Computed values

cubic In₂O₃, +1.5% biaxial strain in the (111) plane | PBEsol (remark: doubtful) | static dielectric constant 11.8
La2AlInO6 (space group R-3) | MS2 | median ħω of optical transitions 8.576 eV
NiFeSe₄ (space group P2₁/c, No. 14) | r2SCAN shifted to the HSE06 gap | calculated absorption onset energy minus bandgap 0.28 eV | lowest photon energy with direct absorption coefficient α_dir ≥ 10 μm⁻¹ 2.05 eV | direct absorption coefficient at 589 nm 13 per μm | ideal solar cell efficiency for a 0.5 μm thick absorber with direct absorption only 21.6 %
SrHCl (001)/LaSF (101) interface, lattice match 3 | r2SCAN+rVV10 with HSE06 band edges | E_v(SrHCl) - E_v(LaSF) -0.926 eV | E_c(SrHCl) - E_c(LaSF) 1.76 eV